Simulation summary

compound; symmetry; theory; result
Na2SrSe2; P-3m1; DFT (r2SCAN); "unit cell volume 139.1 Å³; number of formula units Z 1"
ordered ZnGe0.5Si0.5N2; Pc; SevenNet-0 (machine-learned potential); "unit cell volume (16 atoms) 178.3 Å³; volume per atom 11.14 Å³"
ScIn3Bi2O4; Amm2; DFT (PBEsol); unit cell volume (Z = 2) 369.7 Å³
Ca2SrI6; P-62m; DFT (r2SCAN); "unit cell volume 331.2 Å³; number of atoms in the cell 9"